Task: estimate the r2SCAN meta-GGA result for Y2Cu16Zn [R3m].
Answer: number of electrons in occupied 4d states per Y atom 2.2, occupied Y 4d band center relative to the Fermi level -2.83 eV, number of electrons in occupied 3d states per Cu atom 9.8, occupied Cu 3d band center relative to the Fermi level -3.18 eV, number of electrons in occupied 3d states per Zn atom 10 and occupied Zn 3d band center relative to the Fermi level -7.66 eV